DFT results

According to LDA (VWN), NbVB4 [Pmmm] (superlattice, 1/1 stacking) has a density of states within about 0.4 eV of the Fermi level of 0.419 states/eV per atom.

At the r2SCAN level, LaRuSi [P4/nmm] shows an interband ε2 (3 eV) of 14 and an interband ε2 (5 eV) of 9.6.

According to r2SCAN, Ba2Pt6SiB [R-3m] has an energy of formation of -0.77 eV/atom.

According to r²SCAN with HSE06 band edges, a native oxygen interstitial in HfZr3O8 [P1] has a transition level above valence band (+2/+1) of 0.79 eV, a transition level below conduction band (+2/+1) of 4.75 eV, a transition level above valence band (+1/0) of 0.82 eV, a transition level below conduction band (+1/0) of 4.71 eV, a transition level above valence band (0/-2) of 2.18 eV and a transition level below conduction band (0/-2) of 3.36 eV.